NbRh in Pmma, orthorhombic; r2SCAN+SOC; calculated E_gap: 0.0 eV [experiment: NbRh (L1_0, P4/mmm): band gap 0 eV (a metal, no gap)]